Simulation summary

| Formula | Space group | System | Functional | Result |
|---|---|---|---|---|
| ZnCu$_2$SiSeS$_3$ | Cm, No. 8 | - | GW (G0W0@r2SCAN) | VBM quasiparticle weight Z 0.72; QP renormalization factor Z$_{CBM}$ 0.79 |
| Rb$_2$Se$_3$ | Cmc2$_1$, No. 36 | conduction-band electrons | HSE06 with spin–orbit coupling | S (300 K, doping 1e+18 cm⁻³) -464 μV/K; S (300 K, doping 1e+19 cm⁻³) -269 μV/K; S (300 K, doping 1e+20 cm⁻³) -104 μV/K; S (300 K, doping 1e+21 cm⁻³) -18 μV/K |
| C10H8N2S2 | P21/c | - | r2SCAN+rVV10 | effective electron mass at 13° to the a direction 1.1 mₑ; electron mass parallel to the b-axis 2.5 mₑ; electron effective mass at 13° from the normal to the ab plane 5.6 mₑ |
| PtNi$_2$Ti$_3$ | P2/m, No. 10 | - | r2SCAN meta-GGA | elastic stiffness C46 -3.5 GPa |